DFT results

At the HSE level, TaNb₂N₃ (space group P4/mmm) shows a conventional cell volume of 75.31 Å³, a number of formula units Z of 1 and a volume per atom of 12.55 Å³.
According to r²SCAN+U, Fe3BO6 (space group Pnma) has a conventional cell volume of 384.8 Å³ and a number of atoms in the cell of 40.